compound, symmetry, method, result
CrCs2I6Na, P-3m1, DFT-LDA, unit-cell volume 376.9 Å³; number of atoms in the cell 10
willemite-II N4Si3, -, PET-OMAD-S+D3(BJ) (machine-learned potential), cell volume 265.5 Å³; number of atoms in the cell 28
KBa7Hf8N16, P4mm, r²SCAN, unit cell volume (32 atoms) 572.8 Å³
NiPt9In2, P4/mmm, r²SCAN, cell volume 187.2 Å³; number of formula units Z 1